Computed values

According to DFT (PBEsol), GaAlAs2 (P3m1) (+1.5% biaxial strain in the (0001) plane, other dimensions held) (remark: doubtful) has a longest As bond length in the first coordination shell of 2.492 angstrom.